We ran r2SCAN on the indium gallium aluminum antimonide In3Ga2Al2Sb7 (No. 119) and found that its unit cell volume is 886.3 Å³, its number of formula units Z is 2 and its volume per atom is 31.65 Å³.
When Rb4HCl3 (No. 65) is calculated with LDA, the unit cell volume (Z = 2) is 499.7 Å³.
When MgZn2Se3 (Cmc21) is calculated with HSEsol, the unit cell volume (Z = 4) is 564.2 Å³.
When carbon diselenide (CSe2) (No. 136) is calculated with SCAN+rVV10 (remark: doubtful: it relaxed to a cell whose proportions differ from the given one's by over 8%), the unit cell volume (Z = 2) is 182.8 Å³.
We ran vdW-DF on the sodium scandium oxide NaScO2 (No. 141) and found that its unit cell volume is 191.3 Å³, its number of atoms in the cell is 16 and its volume per atom is 11.96 Å³.
When the yttrium lithium selenide YLiSe2 (No. 164) is calculated with LDA, the unit cell volume is 86.46 Å³, the number of atoms in the cell is 4 and the volume per atom is 21.62 Å³.
We ran BEEF-vdW on BaHfIrAl intermetallic (No. 216) and found that its unit cell volume is 334.7 Å³ and its number of formula units Z is 4.
When Th2OsC2 (I4/mmm) is calculated with vdW-DF3-opt2, the unit cell volume (Z = 2) is 180.9 Å³.
When diiron silicide (Fe2Si) (No. 194) is calculated with PBEsol, the unit cell volume (Z = 2) is 65.85 Å³.
We ran HSEsol on Ba(IO3)2·H2O (No. 15) and found that its unit cell volume is 693.6 Å³ and its number of atoms in the cell is 48.
When the yttrium cadmium telluride Y2CdTe4 (No. 62) is calculated with r2SCAN+rVV10, the unit cell volume is 969.9 Å³ and the number of formula units Z is 4.
When 2H-molybdenum diselenide is calculated with r2SCAN+D4, the unit cell volume is 126.3 Å³, the number of atoms in the cell is 6 and the volume per atom is 21.05 Å³.